{"formula": "GdPdP", "sg": "P63/mmc, hexagonal", "xc": "r2SCAN meta-GGA", "N_5d(EF) of Gd in states/(eV·Gd atom)": 0.50, "N_4f(EF) of Gd in states/(eV·Gd atom)": 0.020, "N_4d(EF) of Pd in states/(eV·Pd atom)": 0.094, "N_3p(EF) of P in states/(eV·P atom)": 0.10}
{"formula": "TlIn2CrBr6", "sg": "P21/c, monoclinic", "xc": "r2SCAN+U+rVV10", "opposite-spin valence band edge below the VBM [eV]": 0.08, "width of the fully spin-polarized energy window above the CBM [eV]": 1.32}
{"formula": "SrTiO3(110) with a LaGaO3(100) overlayer", "xc": "r2SCAN+rVV10", "interfacial work of separation [J/m^2]": 3.07, "minimum atom–atom separation across the interface [Å]": 1.95, "interface dipole Δ [eV]": 0.05}
{"formula": "K3Ag3MgBr8", "sg": "R-3m, rhombohedral", "xc": "r2SCAN+rVV10", "ΔEf [eV/atom]": -1.27}
{"formula": "Sc6Fe16Ga7", "sg": "Fm-3m, cubic", "xc": "r2SCAN meta-GGA", "computed Eg [eV]": 0.00}
{"formula": "AgAu3Sn", "sg": "Cmcm, orthorhombic", "xc": "r2SCAN meta-GGA", "average interband contribution to Im(ε) in the 800–2500 nm range": 48}
{"formula": "A15 Ti3Pt", "case": "biaxially strained by +2% in the (111) plane, cell otherwise fixed", "xc": "HSE06 hybrid DFT", "lowest optical phonon frequency at Γ (imaginary shown as negative) [cm⁻¹]": 109.7}
{"formula": "Ti2Pd on Si(111)", "xc": "r2SCAN with HSE06 band edges", "remark": "this method failed its lab check", "barrier height ΦBn [eV]": 0.36, "barrier height ΦBp [eV]": 0.76}
{"formula": "CaPtN", "sg": "P42/mmc, tetragonal", "xc": "r2SCAN meta-GGA", "magnitude of the N quadrupole coupling constant [MHz]": 0.524, "highest-frequency N NQR line [MHz]": 0.447}
{"formula": "Cu2CdSnTe2S2", "sg": "Fmm2", "case": "Er on Cd's site, in the growth that favours it most", "xc": "r2SCAN+rVV10 with HSE06 band edges", "defect formation energy at the valence band maximum (q = +1) [eV]": 1.10, "defect formation energy at the valence band maximum (q = 0) [eV]": 1.66, "defect formation energy at the valence band maximum (q = -1) [eV]": 2.62}
{"formula": "KCuH3", "sg": "P63/mmc, hexagonal", "xc": "PET-OMat-S (machine-learned potential)", "B0 [GPa]": 29}
{"formula": "Au10Al2Bi", "sg": "Fmmm, orthorhombic", "xc": "r2SCAN meta-GGA", "avg. Bader vol. (Au) [Å^3]": 21.2, "avg. Bader vol. (Al) [Å^3]": 5.4, "avg. Bader vol. (Bi) [Å^3]": 24.2}
{"formula": "ZrNbCo4", "sg": "F-43m, cubic", "xc": "r2SCAN meta-GGA", "magnetization M [Bohr magnetons per atom]": 0.89}
{"formula": "Rh2Al5", "sg": "P63/mmc, hexagonal", "case": "neutral V_Al defect, Wyckoff 2a, (x, y, z) = (0, 0, 0), Al-rich chemical potentials", "xc": "r2SCAN meta-GGA", "E_form [eV]": 2.00}
{"formula": "RhSbSe", "sg": "P213, cubic", "case": "V_Se defect", "xc": "r2SCAN with HSE06 band edges", "(+/2+) charge transition level above the VBM [eV]": 0.34, "(+/2+) charge transition level below the CBM [eV]": 0.85, "(0/+) charge transition level above the VBM [eV]": 0.40, "(0/+) charge transition level below the CBM [eV]": 0.79}
{"formula": "RbBe2NpCl8", "sg": "R-3", "xc": "r2SCAN+rVV10", "energy above hull (E_hull) [meV atom⁻¹]": 57, "E_coh [eV/atom]": 4.06, "calculated density [g/cm^3]": 3.47, "formation energy with SOC [eV/atom]": -2.034}